La2Ni2Sn in No. 71 / r²SCAN, harmonic / lowest Γ-point optical phonon frequency (r2SCAN, negative if imaginary): 87 cm⁻¹ / frequency of the top phonon branch at Γ at the r2SCAN level, ignoring LO-TO splitting: 153 cm⁻¹ / minimum r2SCAN phonon frequency at cell-doubling zone-boundary points (negative if imaginary): 17 cm⁻¹ / r2SCAN imaginary soft-mode frequency (most negative value, 0 if none): 0 cm⁻¹ / maximum phonon wavenumber at the r2SCAN level: 164 cm⁻¹ / r2SCAN phonon frequency averaged over all modes: 100 cm⁻¹
Ca3AsCl3 in Pm-3m / LDA / volume: 25 Å³ per atom